Compound  Space group  Case  Theory  Result
zinc-blende SiGe  F-43m  -  PBEsol  average linear thermal expansion coefficient at 300 K 4.185 ×10⁻⁶ K⁻¹; thermodynamic Grüneisen parameter γ_th at 300 K 0.605; heat capacity at constant pressure (300 K) 43.18 J/(mol K); S at 298.15 K 51.26 J/(mol K)
VPd2Au  P4/mmm, tetragonal  -  PBEsol+DMFT  coefficient of the T-linear term in the electronic heat capacity 12.108 mJ/(mol K²)
In3CrF6  R-3, rhombohedral  -  r²SCAN+U  constant-volume heat capacity (Cv, 50 K) 86 J/(mol K); constant-volume heat capacity (Cv, 100 K) 143 J/(mol K); constant-volume heat capacity (Cv, 200 K) 201 J/(mol K); constant-volume heat capacity (Cv, 298 K) 223 J/(mol K); constant-volume heat capacity (Cv, 600 K) 242 J/(mol K); constant-volume heat capacity (Cv, 1000 K) 247 J/(mol K)
Y2Cr4Ga3C3  C2/c, monoclinic  -  r²SCAN  energy above hull (E_hull) 0.0 meV per atom; E_coh per atom 4.84 eV/atom; total density of states (TDOS) at E_F 0.38 per eV per atom; Sommerfeld constant without mass enhancement 10.7 mJ/(mol K²); ρ 6.43 g cm⁻³
Sc2RuCo  P4/mmm, tetragonal  -  PBEsol  lowest zone-center optical phonon frequency (negative if imaginary) 146.6 1/cm; average linear thermal expansion coefficient at 300 K 9.348 ×10⁻⁶ K⁻¹; α_⊥c(300 K) 9.636 ×10⁻⁶ K⁻¹; α_c at 300 K 8.772 ×10⁻⁶ K⁻¹; thermodynamic Grüneisen parameter γ_th at 300 K 1.568; heat capacity at constant pressure (300 K) 95.68 J/(mol K)
Cu3Cr4Se8  Imm2  -  r²SCAN  energy above hull (E_hull) 19 meV per atom; E_coh per atom 3.70 eV/atom; total density of states (TDOS) at E_F 0.30 per eV per atom; Sommerfeld constant without mass enhancement 10.6 mJ/(mol K²); ρ 5.84 g cm⁻³
Ni3Al with Pd on 3 of 15 Ni sites  -  -  r²SCAN  volume change on formation from the elements -6.44 %; enthalpy of formation -0.4362 eV/atom; decomposition energy (compound minus competing phases) 0.0494 eV/atom
cubic CsCdCl3  Pm-3m  -  r²SCAN+rVV10  phonon entropy S_ph(50 K) 42.5 J/(mol K); phonon entropy S_ph(100 K) 99.5 J/(mol K); phonon entropy S_ph(200 K) 175.0 J/(mol K); phonon entropy S_ph(298 K) 222.0 J/(mol K); phonon entropy S_ph(600 K) 308.0 J/(mol K); phonon entropy S_ph(1000 K) 371.0 J/(mol K)
Ba2Pt3CuZn4  P-4m2  -  r²SCAN  energy above hull (E_hull) 49 meV per atom; E_coh per atom 3.66 eV/atom; total density of states (TDOS) at E_F 0.36 per eV per atom; Sommerfeld constant without mass enhancement 8.4 mJ/(mol K²); ρ 9.54 g cm⁻³; formation energy per atom including spin-orbit coupling -0.542 eV/atom
Fe3Rh3Pt2  Pmmm, orthorhombic  -  r²SCAN  energy above hull (E_hull) 41 meV per atom; E_coh per atom 5.42 eV/atom; total density of states (TDOS) at E_F 0.65 per eV per atom; Sommerfeld constant without mass enhancement 12.32 mJ/(mol K²); ρ 13.14 g cm⁻³; formation energy per atom including spin-orbit coupling -0.207 eV/atom
CuAl2-type FeGe2  -  -2.4% strain applied along the [001] axis  PBEsol+DMFT  coefficient of the T-linear term in the electronic heat capacity 32.07 mJ/(mol K²)
TaNbAuC  R3m  -  r²SCAN  energy above hull (E_hull) 44 meV per atom; E_coh per atom 6.82 eV/atom; total density of states (TDOS) at E_F 0.65 per eV per atom; Sommerfeld constant without mass enhancement 6.12 mJ/(mol K²); ρ 13.51 g cm⁻³; formation energy per atom including spin-orbit coupling -0.475 eV/atom
BaIn2Sn6  Immm, orthorhombic  -  r²SCAN  energy above hull (E_hull) 158 meV per atom; E_coh per atom 3.03 eV/atom; total density of states (TDOS) at E_F 0.43 per eV per atom; Sommerfeld constant without mass enhancement 9.09 mJ/(mol K²); ρ 6.19 g cm⁻³; formation energy per atom including spin-orbit coupling -0.100 eV/atom
cubic perovskite SrNbO3  Pm-3m, cubic  -  PBEsol+DMFT  coefficient of the T-linear term in the electronic heat capacity 4.190 mJ/(mol K²)
TaCo3B2  P6/mmm, hexagonal  -  PBEsol+DMFT  coefficient of the T-linear term in the electronic heat capacity 8.220 mJ/(mol K²)
CsHgBr3  Pm-3m, cubic  -  r²SCAN+rVV10  energy above hull (E_hull) 15 meV per atom; E_coh per atom 2.36 eV/atom; total density of states (TDOS) at E_F 0.14 per eV per atom; Sommerfeld constant without mass enhancement 1.65 mJ/(mol K²); ρ 5.57 g cm⁻³; formation energy per atom including spin-orbit coupling -1.166 eV/atom